Computed values

KSb2 (Fd-3m) by GGA-PBE -> volumetric mass density 4.81 g/cm^3, ΔE vs. competing phases 29 meV atom⁻¹, cohesive energy 2.36 eV atom⁻¹, total DOS at the Fermi energy 0.42 per eV per atom
InScSi2O7 (C2) by GGA-PBEsol -> harmonic mean of the directional hole effective masses 2.221 mₑ, modulus of rigidity (Hill average) 66.87 GPa, Young's modulus (Voigt–Reuss–Hill average) 176.6 GPa, highest phonon frequency at q = 0 for the cell used in the calculation 1127 cm-1, energy relative to the composition-weighted average of Sc2Si2O7 and In2Si2O7 in their C2/m forms 3.440 meV atom⁻¹, polycrystalline Poisson's ratio ν (Hill average) 0.320
CdI2-type zinc dihydroxide by r2SCAN+rVV10 -> volumetric mass density 4.18 g/cm^3, ΔE vs. competing phases 17 meV atom⁻¹, cohesive energy 3.70 eV atom⁻¹; vs expt.: density 4 g/cm³ (CdI2 type (C6), high-pressure form, powder, synthesised above 120 kbar at 400 C)
Li3Cu2P2 (R-3m) by r²SCAN -> smallest eigenvalue of the plasma frequency tensor 0.77 eV, total solar absorptance of a smooth, flat surface 55 %, Q_LSP (−ε′/ε″) at 633 nm 0.00, optical reflectivity at a wavelength of 633 nm 20 %, visible light transmission (VLT) at 10 nm film thickness 63 %, reflectance difference between polarizations at 633 nm 9 points
Cu2TaTi (P4/mmm), constrained to the TiTaRu2 lattice by GGA-PBEsol -> lowest optical-branch frequency at the BZ center (negative for an imaginary mode) 110.6 cm-1
Fe2GeO5 (I41/amd) by r2SCAN+U -> atomic volume 12.1 Å^3/atom
InHf4N3 (P63/mmc) by r²SCAN -> enthalpy of formation -1.52 eV atom⁻¹
TaLiOCl4 (C2/m) by r2SCAN+rVV10 -> net magnetization 0.00 Bohr magnetons per atom